DFT results

| Formula | Space group | Functional | Remark | Result |
|---|---|---|---|---|
| ZnNiPtLa | R3m, rhombohedral | DFT-PBEsol | - | unit cell volume (hexagonal axes) 227.9 Å³; number of atoms in the cell 12 |
| Cu₄Au | R3̄m, rhombohedral | DFT-PBEsol | - | unit cell volume (hexagonal axes) 192.6 Å³; number of atoms in the cell 15 |
| KI₂ | P1̄, triclinic | DFT-r2SCAN | - | unit cell volume (6 atoms) 289.3 Å³ |
| InNb₄C₂Se | P6̄m2, hexagonal | DFT-PBEsol | - | unit cell volume (8 atoms) 119.1 Å³; volume per atom 14.88 Å³ |
| Rh₃ZrB | Pm3̄m, cubic | DFT-r2SCAN | - | unit cell volume 69.45 Å³; number of formula units Z 1; volume per atom 13.89 Å³ |
| NiAl6 | R-3 | DFT-r2SCAN | - | unit cell volume (hexagonal axes, Z = 3) 309.2 Å³; volume per atom 14.73 Å³ |
| ScPtAg2 | P4/mmm | DFT-r2SCAN | - | unit cell volume (4 atoms) 69.68 Å³; volume per atom 17.42 Å³ |
| FeLa₂P₂Se | P6̄m2, hexagonal | DFT-PBEsol | - | unit cell volume 178.6 Å³; number of formula units Z 1 |
| distrontium iridium tetroxide | I4/mmm, tetragonal | PET-OMat-S (machine-learned potential) | - | unit cell volume (Z = 2) 199.4 Å³ |
| MoPt2-type Ni₂V | - | MEAM (force field) | doubtful: it relaxed to a cell whose proportions differ from the given one's by over 8% | unit cell volume (6 atoms) 72.84 Å³; volume per atom 12.14 Å³ |
| Ca3Ni7Si2 | R-3m | DFT-r2SCAN | - | unit cell volume (hexagonal axes) 524.9 Å³; number of formula units Z 3 |
| Cd₅Mg₂S₇ | R3m, rhombohedral | MACE-MPA-0+D3(BJ) (machine-learned potential) | - | unit cell volume (hexagonal axes) 1027 Å³; number of formula units Z 3 |